DFT results

formula, symmetry, method, absorption of a small sphere in water (400 to 700 nm) [μm²/μm³], absorption of a small sphere in water (700 to 1350 nm) [μm²/μm³]
Ni2FeO4, Fd-3m, r2SCAN+U, 10, 15
Au4Mg2YZr, No. 123, r²SCAN, 24, 6.1
InLaSr, No. 194, r²SCAN, 21, 4.6
AgCaCoGe, No. 129, r²SCAN, 23, 7.8
La2Se3Sr, No. 164, r2SCAN+rVV10, 18, 25
Nb3RuV8, No. 160, r²SCAN, 10, 2.9
ScAgSn, F-43m, r²SCAN, 11, 2.6
B4Gd, No. 127, r²SCAN, 18, 8.9
Co3MnSc2, No. 194, r²SCAN, 15, 4.3
BaCuNiP2, No. 119, r²SCAN, 22, 15
MnPd4In3, P4/mmm, r²SCAN, 27, 5.4
ordered In0.5Ga0.5, No. 59, r²SCAN, 3.3, 0.87
HfZr2Zn, P4/mmm, r²SCAN, 16, 4.4
Ge2SSeY4, No. 10, r²SCAN, 16, 6.6
CaLaPd, No. 14, r²SCAN, 29, 6.8
BiGe2Ti5, No. 140, r²SCAN, 15, 6.2
Cu4GaSc5, No. 123, r²SCAN, 21, 9.2
ErPdSn, No. 189, r²SCAN, 15, 3.0
Mg2Pd2Au3, C2/m, r²SCAN, 25, 4.8
ErHg3, No. 194, r²SCAN, 20, 3.1
Hf2RhZn, No. 123, r²SCAN, 16, 5.2
Al4RhSc5, No. 123, r²SCAN, 15, 3.5
Cu3NiSc2, No. 166, r²SCAN, 19, 5.3
Ga7Pd2Y3, No. 65, r²SCAN, 20, 4.1
Pd4Au5Ga, C2/m, r²SCAN, 21, 4.5
Pt15SnZn4, No. 123, r²SCAN, 12, 4.3
Mn3RuTa4, No. 47, r²SCAN, 6.9, 3.0
Ir2MgZr, No. 123, r²SCAN, 16, 4.3
HfSe, No. 194, r²SCAN, 16, 5.7
Ca5In2Si2, No. 64, r²SCAN, 18, 7.4
Fe2GaInIr2Ti2, No. 115, r²SCAN, 10, 5.0
Ca2Ge4Pt3Ta, No. 115, r²SCAN, 20, 6.0